First-principles data

Sb3Te (space group R-3m) by r2SCAN+rVV10 => shear modulus 19.4 GPa, Young's modulus 52.6 GPa, Poisson ratio 0.36, density 6.85 g/cm³, hydrostatic bulk modulus 60.5 GPa, universal anisotropy index 5.9
PdPtAgAl (space group P4mm) by DFT-r2SCAN => shear modulus 59.0 GPa, Young's modulus 158 GPa, Poisson ratio 0.34, density 12 g/cm³, hydrostatic bulk modulus 161 GPa, universal anisotropy index 0.31
Cu6AlGe (space group Pmm2) by DFT-r2SCAN => shear modulus 58.6 GPa, Young's modulus 155 GPa, Poisson ratio 0.32, density 8.18 g/cm³, hydrostatic bulk modulus 148 GPa, universal anisotropy index 0.11
CaTaB4 (space group P6/mmm) by DFT-r2SCAN => shear modulus 197 GPa, Young's modulus 445 GPa
NbVSnC (space group P-3m1), no spin by DFT-r2SCAN => shear modulus 80.7 GPa, Young's modulus 207 GPa
Bi5S8 (space group F-43m) by r2SCAN+rVV10 => shear modulus 6.8 GPa, Young's modulus 19.1 GPa, Poisson ratio 0.41, density 5.60 g/cm³, hydrostatic bulk modulus 36.2 GPa, universal anisotropy index 0.03
Mg4Pd5Bi (space group P4/mmm) by DFT-r2SCAN => shear modulus 21.2 GPa, Young's modulus 59.5 GPa, Poisson ratio 0.40, density 8.28 g/cm³, hydrostatic bulk modulus 103 GPa, universal anisotropy index 16
Bi8Se3 (space group R-3m) by r2SCAN+rVV10 => shear modulus 20 GPa, Young's modulus 50 GPa